{"formula": "GdCo2B2C", "sg": "I4/mmm", "xc": "r²SCAN", "maximum spin moment within an atomic sphere [μB]": 6.91}
{"formula": "Ag2MgP2S6", "sg": "C2/c", "xc": "r2SCAN+rVV10", "formation energy relative to the convex hull [meV atom⁻¹]": 0.0, "E_coh [eV per atom]": 3.63, "ρ_calc [g/cc]": 3.60}
{"formula": "C6H18CaN2O7", "sg": "C2/c", "xc": "r2SCAN+rVV10", "electron effective mass m* [m0]": 5.40}
{"formula": "CdSnTe2", "sg": "P4/mmm", "xc": "PBEsol", "DOS near EF (about ±0.4 eV) [states/eV per atom]": 0.263, "G_VRH [GPa]": 22.03, "Young's modulus (Voigt–Reuss–Hill average) [GPa]": 57.83, "Hill-averaged Poisson ratio": 0.313, "longitudinal wave velocity of the polycrystalline aggregate [km/s]": 3.403, "polycrystalline shear wave velocity [km/s]": 1.776}